DFT results

Within HSE06, a Nb-for-Mo substitution (Nb(Mo)) in Y₆MoO₁₂ (R-3) is found to have a (1−/1+) defect level above the top of the valence band of 0.87 eV and a (1−/1+) defect level below the bottom of the conduction band of 2.98 eV.

Within r2SCAN+rVV10 shifted to the HSE06 gap, C₁₆H₈Cl₂N₆NiO₄ (P-1) is found to have a theoretical E_onset − Eg of 0.35 eV, an energy at which direct absorption first reaches 10 per micrometre of 3.58 eV, an α at 589 nm (direct transitions only) of 0.51 per μm and an ideal solar conversion efficiency of a 0.5 micron thick PV cell without phonon-assisted absorption of 11.3 %.

Within r2SCAN, CdAg (R-3m) is found to have an intrinsic resistivity at 300 K of 4.3 μΩ cm. Experimentally, CdAg (Pm-3m) has a resistivity of 6.6 μΩ cm (298 K).

Nb₅Cu₄Si₄(110) surface (I4/m) (top layer Cu, then NbCuSi) was studied in r2SCAN, where its work function φ equals 4.22 eV.

The Ta self-interstitial (Taᵢ) in BiTa₇O₁₉ (P-6c2) was studied in r2SCAN with HSE06 band edges (remark: further charges may be stable), where its FWHM at 300 K of the luminescence from hole capture by a centre of charge +4 equals 0.69 eV.

Within r2SCAN, Be2SeS (I-42d) is found to have a formation energy per atom of -1.07 eV per atom.

Within r2SCAN, SrPtIn₂(001) surface (Cmcm) (top layer In, then SrPt) is found to have a work function φ of 3.98 eV.

Within r2SCAN+rVV10, Sn(100) (I4₁/amd) on top of CuRhO₂(01-12) (R-3m) is found to have a shortest film–substrate distance of 2.19 angstrom and an interface dipole of -0.750 eV.

Within SCAN, Al₂W₂O₇ (C2/m) is found to have a mean density of states in a window of roughly ±0.4 eV centred on EF of 0.245 states/eV per atom.

An Al vacancy (V(Al)) in ordered In₀.₂₅Al₀.₇₅Sb (P-43m) (in the growth that favours it most) was studied in r2SCAN+rVV10 with HSE06 band edges (remark: further charges may be stable), where its defect formation energy of the +3 charge state for EF at the valence band edge equals 2.50 eV, its defect formation energy of the +2 charge state for EF at the valence band edge equals 2.61 eV, its defect formation energy of the +1 charge state for EF at the valence band edge equals 2.30 eV, its defect formation energy of the 0 charge state for EF at the valence band edge equals 2.83 eV, its defect formation energy of the -1 charge state for EF at the valence band edge equals 2.85 eV and its defect formation energy of the -2 charge state for EF at the valence band edge equals 3.55 eV.

Within r2SCAN, Sc₃ZrRh₄ (R-3m) is found to have a spectral width of the hyperbolic regime of 0.00 eV and an avg. Im ε_inter for λ from 800 to 2500 nm of 27.

BiAuSe₂ (R-3m) was studied in r2SCAN + SOC, where its spin-orbit-induced spin splitting in the valence band equals 0.00 meV, its linear spin-splitting coefficient for holes equals 0.00 eV Å, its energy separation of the spin-split conduction bands equals 0.00 meV and its k-linear conduction-band spin-splitting coefficient equals 0.00 eV Å.

BaAu₆Sn₄ (P-6) was studied in r2SCAN, where its Ba 5d partial density of states at the Fermi level per eV per Ba atom equals 0.29, its Au 5d partial density of states at the Fermi level per eV per Au atom equals 0.072, its Sn 5s partial density of states at the Fermi level per eV per Sn atom equals 0.079 and its Sn 5p partial density of states at the Fermi level per eV per Sn atom equals 0.41.

ZnVF₅ (C2/c) was studied in r2SCAN+U (remark: elastically unstable), where its elastic constant C11 equals 189 GPa, its elastic constant C12 equals 30.8 GPa, its elastic constant C13 equals 68.1 GPa, its elastic constant C22 equals 165 GPa, its elastic constant C23 equals 59.9 GPa and its elastic constant C33 equals 134 GPa.

Within r2SCAN+rVV10, Rb8PbGe3S12 (Cm) is found to have a mean atomic volume of 30.8 Å3/atom.

La2Pa2Se7 (Imm2) was studied in r2SCAN+rVV10, where its theoretical Eg equals 0.00 eV.